Task: estimate the DFT (r2SCAN) result for cadmium(II) selenide in Pmmn, #59.
Answer: cell volume V 376.6 Å³ and number of atoms in the cell 12

Task: estimate the DFT (PBE) result for defect chalcopyrite ZnGa2Te4 in I-4.
Answer: cell volume V 442.5 Å³ and number of formula units Z 2

Q: What does PET-OMat-S (machine-learned potential) give for MgHfN2 in I41/amd, #141?
A: The cell volume V (Z = 4) is 180.7 Å³.

Task: estimate the HISS result for Pt2Cu3 in R-3m, #166.
Answer: cell volume V (hexagonal axes, 15 atoms) 200.4 Å³

Q: What does DFT (PBE) give for aluminium antimonide in F-43m, #216?
A: The cell volume V (8 atoms) is 243.2 Å³.

Q: What does DFT (PBEsol) give for ScNiSi in Imma, #74?
A: The cell volume V is 165.3 Å³ and the number of formula units Z is 4.

Task: estimate the DFT (r2SCAN) result for CaTh2S4 in I-42d, #122.
Answer: cell volume V 623.0 Å³ and number of formula units Z 4

Task: estimate the r2SCAN+rVV10 result for PbInSe2Br in P21/m, #11.
Answer: cell volume V 305.3 Å³ and number of atoms in the cell 10

Task: estimate the PET-OMat-S+D3(BJ) (machine-learned potential) result for carbonyl sulphide in R3m, #160.
Answer: cell volume V (hexagonal axes, 9 atoms) 191.1 Å³

Task: estimate the MACE-MPA-0 (machine-learned potential) result for CdB2GeO6 in R-3, #148.
Answer: cell volume V (hexagonal axes, 30 atoms) 301.6 Å³

Task: estimate the HSE06+D3(BJ) result for TaVS4 in C2/m, #12.
Answer: cell volume V (24 atoms) 420.1 Å³

Q: What does r2SCAN+rVV10 give for Ca3MoO6 in R-3, #148?
A: The cell volume V (hexagonal axes, Z = 6) is 819.0 Å³.

Q: What does DFT (r2SCAN) give for Zn2AlCr3S8 in R-3m?
A: The cell volume V (hexagonal axes) is 751.0 Å³ and the number of atoms in the cell is 42.

Task: estimate the MACE-MPA-0 (machine-learned potential) result for Cs4Sn3PbCl12 in Im-3m, #229.
Answer: cell volume V (40 atoms) 1453 Å³ and volume per atom 36.33 Å³

Q: What does rev-vdW-DF2 give for stannous chlorofluoride in Pnma, #62?
A: The cell volume V (Z = 4) is 268.7 Å³.

Task: estimate the DFT (r2SCAN) result for In2Al3AsBi4 in R3m, #160.
Answer: cell volume V (hexagonal axes, Z = 3) 979.3 Å³

Task: estimate the DFT (r2SCAN) result for CsAgC2 in P42/mmc, #131.
Answer: cell volume V (8 atoms) 242.2 Å³ and volume per atom 30.27 Å³

Task: estimate the DFT (PBEsol) result for L12 Pt3In.
Answer: cell volume V (4 atoms) 63.65 Å³

Q: What does DFT (PBEsol) give for Cu2In2TeSeS2 in P1, #1?
A: The cell volume V is 377.2 Å³ and the number of formula units Z is 2.

Q: What does hybrid DFT (HSE06) give for CuAlSeTe in I212121?
A: The cell volume V is 396.0 Å³, the number of atoms in the cell is 16 and the volume per atom is 24.75 Å³.

Q: What does PET-OMat-S (machine-learned potential) give for Al2Ga3Sb3Se3 in Pmm2, #25?
A: The cell volume V (Z = 1) is 323.8 Å³ and the volume per atom is 29.44 Å³.

Q: What does PET-OMat-S (machine-learned potential) give for PtPdNiAl in Pmmm, #47?
A: The cell volume V is 54.90 Å³ and the number of atoms in the cell is 4.

Task: estimate the DFT (PBEsol) result for In4B3As7 in R3m.
Answer: cell volume V (hexagonal axes, 42 atoms) 908.5 Å³

Q: What does DFT (PBE) give for Cd5SSe4 in R-3m, #166?
A: The cell volume V (hexagonal axes) is 701.9 Å³ and the number of formula units Z is 3.

Q: What does PBE+D3 give for cubic Laves phase GdPt2?
A: The cell volume V (24 atoms) is 445.0 Å³.

Task: estimate the DFT (r2SCAN) result for La2RuH4 in I4/mmm.
Answer: cell volume V 190.7 Å³ and number of atoms in the cell 14

Task: estimate the r2SCAN+rVV10 result for C12H6Br4O4S in C2/c, #15.
Answer: cell volume V (108 atoms) 1464 Å³

Q: What does DFT (r2SCAN) give for K4CuAgSb2 in C2/m, #12?
A: The cell volume V (16 atoms) is 533.6 Å³ and the volume per atom is 33.35 Å³.

Task: estimate the DFT (PBEsol) result for K2TlNbO4 in I-42m, #121.
Answer: cell volume V 316.3 Å³, number of formula units Z 2 and volume per atom 19.77 Å³

Q: What does DFT (r2SCAN) give for quadruple perovskite YMn3Al4O12?
A: The cell volume V (Z = 2) is 368.0 Å³.

Task: estimate the vdW-DF-cx result for MgHf2N2 in P-3m1, #164.
Answer: cell volume V 67.45 Å³, number of atoms in the cell 5 and volume per atom 13.49 Å³

Task: estimate the DFT-LDA result for scandium monogermanide in Cmcm, #63.
Answer: cell volume V 144.0 Å³ and number of atoms in the cell 8